DFT results

crystal; symmetry; theory; result
NaScGe₂O₆ pyroxene; -; r²SCAN shifted to the HSE06 gap; "refractive index at 589 nm (at 5° from c) 1.76; refractive index at 589 nm (along b) 1.78; refractive index at 589 nm (nearly perpendicular to the bc plane) 1.80"
Ag₄GeTe₃; #9; r²SCAN+rVV10 shifted to the HSE06 gap; "refractive index at 589 nm (at 39° from a) 3.78; refractive index at 589 nm (at 35° from c) 3.42; refractive index at 589 nm (along b) 3.54"
Ba₂PrPaO₆; #14; r²SCAN shifted to the HSE06 gap; "refractive index at 589 nm (nearly perpendicular to the ab plane) 1.96; refractive index at 589 nm (along b) 1.96; refractive index at 589 nm (at 3° from a) 1.98"
Sr2ZnTe2F2; P-4m2; r²SCAN shifted to the HSE06 gap; "refractive index at 589 nm (across c) 2.51; refractive index at 589 nm (along c) 2.36"
C₂H₃Cd₂N₃O₅S; #15; r²SCAN+rVV10 shifted to the HSE06 gap; "refractive index at 589 nm (along b) 1.67; refractive index at 589 nm (at 35° from a) 1.75; refractive index at 589 nm (at 55° from c) 1.79"
AgIrI₄; #12; r²SCAN+rVV10 shifted to the HSE06 gap; "refractive index at 589 nm (at 28° from c) 3.14; refractive index at 589 nm (along b) 3.22; refractive index at 589 nm (at 16° from a) 3.75"
C5H10BrN3O; P-1; r²SCAN+rVV10 shifted to the HSE06 gap; "refractive index at 589 nm (at 4° from b) 1.58; refractive index at 589 nm (at 55° from c) 1.86; refractive index at 589 nm (at 35° from a) 2.02"
HgAlTeI; P3m1; r²SCAN shifted to the HSE06 gap + spin-orbit coupling; "refractive index at 589 nm (across c) 2.68; refractive index at 589 nm (along c) 2.81"
AmCm₃V₄O₁₆; #21; r²SCAN shifted to the HSE06 gap; "refractive index at 589 nm (along a) 2.16; refractive index at 589 nm (along b) 2.02; refractive index at 589 nm (along c) 2.01"
Li₂PbTa₂O₇; #139; r²SCAN shifted to the HSE06 gap; "refractive index at 589 nm (across c) 2.21; refractive index at 589 nm (along c) 2.20"
CH7CuN9; C2/c; r²SCAN+rVV10 shifted to the HSE06 gap; "refractive index at 589 nm (at 13° from c) 1.58; refractive index at 589 nm (along b) 1.73; refractive index at 589 nm (at 38° from a) 2.05"
CdAlIO₆; #163; r²SCAN shifted to the HSE06 gap; "refractive index at 589 nm (across c) 1.92; refractive index at 589 nm (along c) 1.87"